First-principles data

Li2CdI4 [I-4] by r2SCAN+rVV10 => average Bader volume of Li 4.1 Å3, average Bader volume of Cd 23.0 Å3, average Bader volume of I 54.4 Å3
CuCo11O16 [P2/m] by r2SCAN+U => bulk/shear modulus ratio 2.52, longitudinal wave velocity 7.39 km/s, transverse sound velocity 3.77 km/s, average sound velocity 4.22 km/s, Debye temperature (ΘD) 593 K, glass limit of κ_lat 1.8 W/(m·K)
Ca5Sn3O [I4/mcm] by r2SCAN => total DOS at the Fermi energy calculated with SOC 0.44 per eV per atom
ZnCr(BO3)2 [R-3] by r2SCAN+U => elastic shear modulus 79.4 GPa, Young's modulus (Y) 208 GPa, Poisson ratio 0.31, mass per unit volume 4.43 g/cm3, bulk modulus of elasticity 173 GPa, universal anisotropic index 0.71
Pd7AlP2Te2 [I4/mmm] by r2SCAN => partial DOS of Pd 4d states at EF per eV and Pd atom 0.14, partial DOS of Al 3p states at EF per eV and Al atom 0.19, partial DOS of P 3p states at EF per eV and P atom 0.29, partial DOS of Te 5s states at EF per eV and Te atom 0.022, partial DOS of Te 5p states at EF per eV and Te atom 0.56
Cu2NiSnSe4 (CNTSe) [C2] by r2SCAN => ħω_p 1.01 eV, rms Fermi velocity ⟨v_F²⟩^(1/2) 2.85 ×10⁵ m/s, product of resistivity and mean free path 156 ×10⁻¹⁶ Ω m², minimum plasma frequency 0.42 eV, highest plasma frequency ωp in any direction 1.53 eV, best-axis ρλ 78.3 ×10⁻¹⁶ Ω m²
Cu2SiO3 [C2] by r2SCAN => mass per unit volume 4.59 g/cm3, ΔE vs. competing phases 77 meV/atom, crystal binding energy relative to isolated atoms 5.19 eV/atom
Sr3Pd2P3 [Cmcm] by r2SCAN => CIELAB lightness 65, CIE a* 1, b* value -1, CIELAB chroma 1
Cd4Hg2STe5 [P3m1], -1% biaxial strain in the (0001) plane by PBEsol (remark: without LO-TO splitting) => highest optical phonon frequency at Γ 261 1/cm
Cs2PuO2Cl4 (cesium plutonyl chloride) [C2/m] by r2SCAN+rVV10 => energy above the convex hull 0.0 meV/atom, crystal binding energy relative to isolated atoms 4.18 eV/atom, mass per unit volume 4.47 g/cm3, ΔHf (incl. SOC) -2.415 eV/atom
In8P7N [P3m1] by HSE06 (remark: doubtful: it includes the strain energy of another functional's geometry) => formation energy referenced to the P63mc phases of InN and InP 51.21 meV/atom
SrTaNO2 [Pmc21], -1% uniaxial strain along [010] by r2SCAN => threshold energy for strong absorption (10 per micrometer) 3.114 eV, optical reflectance for 589 nm light 22.27 %, RI at 589 nm 2.773, extinction coefficient k at 589 nm 0.188, RI at 193 nm 1.992, extinction coefficient k at 193 nm 1.300
SrBi2 [P21/m] by r2SCAN+rVV10 => imaginary dielectric function ε2 (interband only) at 3 eV 10, imaginary dielectric function ε2 (interband only) at 5 eV 5.4
Sr2Mg2P3 [C2/m], at 600 K by r2SCAN => a-axis phonon thermal conductivity κph 1.4 W/(m·K), LTC along the b-axis 2.2 W/(m·K), κ_lat (c axis) 1.5 W/(m·K)
Fe7Ni3 [C2/m] by PBEsol+DMFT at 600 K with a fixed double counting => DMFT magnetic-ion character of the band-edge states (lesser of the two edge values, 0 if there is no gap or a broad band defines it) 0.00 %, mean persistent Fe moment (DMFT) 2.12 μB
Li2LaNpO2Se2 [P4mm] by r2SCAN => average Bader volume of Li 3.5 Å3, average Bader volume of La 19.8 Å3, average Bader volume of Np 20.5 Å3, average Bader volume of O 12.8 Å3, average Bader volume of Se 37.5 Å3